DFT results

r2SCAN meta-GGA run on Re9Al8Si10 in #129 finished: E_form = -0.5 eV per atom
r2SCAN+U run on ordered Ba0.5Sr0.5Fe2O4 in #36 finished: largest spin magnetic moment in an atom-centered sphere = 3.67 μ_B, energy change from the most favourable altermagnetic order to the most favourable competing order = -32 meV per magnetic atom
r2SCAN+U with independent particles and HSE06's gap, at long wavelengths run on YCr(BO3)2 in #148, gap: HSE06, wavelength: 589, thickness: 500 finished: static refractive index in the independent-particle approximation = 1.84, zero-frequency birefringence at the independent-particle level = 0.076
r2SCAN+rVV10 with HSE06 band edges run on antimonene on MoS2 finished: conduction band offset E_c(antimonene) − E_c(MoS2) = 0.691 eV